DFT results

Crystal & Space group & System & Theory & Remark & Result \\
\hline
AgAlF6Zn & P-31c & F vacancy defect (VF) & DD-RSH-CAM & - & transition level above valence band (+1/-1) 6.27 eV; transition level below conduction band (+1/-1) 2.42 eV \\
AlRhSc & Pnma & (101) surface & r²SCAN & - & work function 3.67 eV \\
GaPSZn & Pbcn & - & r2SCAN+rVV10 & - & formation energy -0.63 eV/atom \\
Fm-3m NbN(100) on F-43m GaP(110) & - & - & r2SCAN+rVV10 with HSE06 band edges & this method failed a lab check: a barrier's change between two metals on one substrate & electron barrier 1.42 eV; hole barrier 0.791 eV \\